DFT results

MnFeF4 [Pm] by r2SCAN+U (remark: the magnetic order is undecided) → net magnetization 0.8 μB/atom
YCuSeS [P2_1/c] by r2SCAN+D4 → net magnetization 0.0 μB/atom